Computed values

Crystal  Space group  Case  Theory  Hill shear modulus [GPa]  E_Hill [GPa]  C11 [GPa]  C12 [GPa]  C13 [GPa]  C33 [GPa]
Cu₂InGaO₄  R-3m, #166  1/1 superlattice  SevenNet-0 (machine-learned potential)  31.22  87.11  165.4  94.35  107.7  380.6